| Formula | Space group | Theory | Remark | Result |
|---|---|---|---|---|
| LaTaO<sub>4</sub> | I4<sub>1</sub>/a | r2SCAN | - | conventional cell volume (Z = 4) 339.4 Å³ |
| TiSiC<sub>2</sub> | P6<sub>3</sub>mc | PBEsol | - | conventional cell volume (Z = 2) 92.66 Å³; volume per atom 11.58 Å³ |
| V<sub>5</sub>IrSi<sub>2</sub> | P-4m2 | r2SCAN | - | conventional cell volume 102.6 Å³; number of atoms in the cell 8 |
| Mg<sub>4</sub>Te<sub>3</sub>Se | P-43m | PBE | - | conventional cell volume (8 atoms) 259.3 Å³ |
| ClF3 | Pnma | r2SCAN | - | conventional cell volume 238.2 Å³; number of atoms in the cell 16 |
| SnF<sub>4</sub> | P2/c | PBE+D3(BJ) | - | conventional cell volume 148.7 Å³; number of atoms in the cell 10; volume per atom 14.87 Å³ |
| Na<sub>3</sub>Ag<sub>2</sub>AuC<sub>6</sub> | C2/m | SOGGA11 | - | conventional cell volume (24 atoms) 534.7 Å³ |
| Sr<sub>3</sub>ScInSb<sub>4</sub> | Pmn2<sub>1</sub> | r2SCAN | - | conventional cell volume 629.5 Å³; number of formula units Z 2; volume per atom 34.97 Å³ |
| Mg<sub>2</sub>SnSiO<sub>6</sub> | R3 | PBEsol | - | conventional cell volume (hexagonal axes) 300.1 Å³; number of formula units Z 3 |
| orthorhombic La2YMn4Sn4 | #71 | r2SCAN | not the ground state | conventional cell volume (Z = 2) 531.5 Å³ |
| Na<sub>4</sub>ScAs | P4/nmm | r2SCAN | - | conventional cell volume 391.1 Å³; number of formula units Z 2 |
| Sc<sub>5</sub>CO<sub>5</sub> | C2/m | r2SCAN | - | conventional cell volume 262.5 Å³; number of formula units Z 2 |
| LiSbTe<sub>2</sub> | Pmma | LDA | - | conventional cell volume 217.9 Å³; number of formula units Z 2 |
| MoOBr4 | P1 | r2SCAN+rVV10 | - | conventional cell volume (6 atoms) 155.2 Å³ |
| AgGaO<sub>2</sub> | Pna2<sub>1</sub> | r2SCAN+rVV10 | - | conventional cell volume 214.4 Å³; number of atoms in the cell 16 |
| Sc<sub>3</sub>B<sub>5</sub>N<sub>8</sub> | P3m1 | PBE+D3(BJ) | - | conventional cell volume (16 atoms) 159.2 Å³ |
| Ba2CoIn | R3m | HSE06 | - | conventional cell volume (hexagonal axes) 478.9 Å³; number of atoms in the cell 12; volume per atom 39.91 Å³ |
| SnSi<sub>3</sub>CGe<sub>3</sub> | Pmm2 | GFN1-xTB (tight binding) | - | conventional cell volume (8 atoms) 164.1 Å³; volume per atom 20.51 Å³ |
| Ba<sub>2</sub>Fe<sub>2</sub>Rh<sub>2</sub>As<sub>3</sub>P | C2 | PBEsol | - | conventional cell volume (20 atoms) 389.9 Å³ |
| RbHgInF<sub>6</sub> | P312 | r2SCAN | - | conventional cell volume (9 atoms) 177.3 Å³ |
| BaYFe<sub>2</sub>O<sub>5</sub> | Pmma | r2SCAN+U | - | conventional cell volume 234.7 Å³; number of formula units Z 2 |
| Sc<sub>3</sub>Ir<sub>2</sub>Cu | P2/m | PBEsol | - | conventional cell volume (6 atoms) 97.80 Å³ |
| Ga2Al2As2PSb | P2 | optPBE-vdW | - | conventional cell volume 197.5 Å³; number of formula units Z 1 |
| CaCoCrVSe<sub>6</sub> | P1 | r2SCAN | - | conventional cell volume 1502 Å³; number of atoms in the cell 70; volume per atom 21.46 Å³ |